At the r2SCAN+rVV10 level, 2H-tin disulfide [P$\bar{3}$m1] shows a volume of the unit cell of 69.15 Å³ and a number of atoms in the cell of 3.